Within PBEsol, C54 NbSi2 (Fddd) is found to have a lowest optical phonon at the zone centre (negative if imaginary) of 189.8 cm⁻¹.

Within r2SCAN with HSE06 band edges, Ag_C in cubic diamond (carbon) (optimal growth conditions for forming the defect) is found to have a formation energy with Fermi level in mid gap of 15.04 eV.

Within PBEsol, Zr2Bi (I4/mmm) (with the lattice vectors of Ti2Bi) is found to have a lowest optical phonon at the zone centre (negative if imaginary) of 60.81 cm⁻¹.

Within r2SCAN, K2Ac2IrO7 (R-3c) is found to have a calculated band gap of 0.88 eV.